1. Pd2RhSn [P4/mmm]: DFT (r2SCAN) average Bader volume per Pd atom 15.8 Å^3, average Bader volume per Rh atom 16.2 Å^3, average Bader volume per Sn atom 15.0 Å^3
2. SrPd6SiAs3 [P-6m2]: DFT (r2SCAN) reflectance (λ = 450 nm) 47 %, reflectance (λ = 550 nm) 53 %, reflectance (λ = 633 nm) 56 %, reflectance (λ = 650 nm) 57 %
3. Y2ScZn3 [P-3m1]: DFT (r2SCAN) volume per atom 21.3 Å^3/atom
4. Hf2Ni2InBi [I-42d]: DFT (r2SCAN) ab-plane effective electron mass 0.52 m_0, electron effective mass along c 0.66 m_0
5. KCrO3(IO3) [P21/c]: hybrid DFT (HSE06) calculated VBM–CBM gap 4.14 eV
6. Ca2InGa [P4/mmm]: DFT (r2SCAN) reflection dip wavelength λ_dip 480 nm, R_min at the reflectivity dip 47 %
7. kaolinite Al2Si2O5(OH)4, holes: r²SCAN+SOC (remark: The holes are so heavy that they may hop rather than move in bands, which the calculation assumes) Seebeck coefficient α for a doping density of 1e+18/cm³ at 600 K 817 μV/K, Seebeck coefficient α for a doping density of 1e+19/cm³ at 600 K 618 μV/K, Seebeck coefficient α for a doping density of 1e+20/cm³ at 600 K 420 μV/K, Seebeck coefficient α for a doping density of 1e+21/cm³ at 600 K 220 μV/K
8. non-crystalline germanium-arsenic-sulfur (14 at.% Ge, 26 at.% As and 60 at.% S): r²SCAN+rVV10 (remark: a learned potential made the glass) average Z*(As) 1.57 e, average Z*(Ge) 2.58 e, average Z*(S) -1.29 e
9. K2NaLiTe2 [P-4m2]: DFT (PBEsol) lowest q = 0 optical phonon frequency ν_opt (minus sign if imaginary) 55.82 cm^-1, direction-averaged optical dielectric constant 4.454, direction-averaged lattice contribution to the thermal conductivity at 300 K 1.128 W/(m·K), κ_L perpendicular to c at 300 K 1.198 W/(m·K), c-axis phonon thermal conductivity κ_ph at T = 300 K 0.990 W/(m·K), orientation-averaged phonon thermal conductivity at 300 K for isotopically pure material 1.137 W/(m·K)
10. CoPa2MoO8 [I-4]: r²SCAN+U shifted to the HSE06 gap RI at 589 nm (polarization ⊥ c) 2.50, refractive index n in the crystallographic c direction at λ = 589 nm 2.53
11. FeCoP [Pnma]: DFT (r2SCAN) mean linear CTE at 300 K 14.5 10⁻⁶/K, mean linear CTE at 300 K (full QHA) 17.4 10⁻⁶/K, thermal expansivity due to electrons 0.4 10⁻⁶/K, Gruneisen constant at 300 K 2.13, rate of pressure rise with temperature at constant volume at 300 K 7.1 MPa/K, zero-point lattice expansion ΔV/V 0.81 % of volume
12. Ca2PtZn3Ga4 [P-4m2]: DFT (r2SCAN) electronic DOS at the Fermi energy 0.39 per eV per atom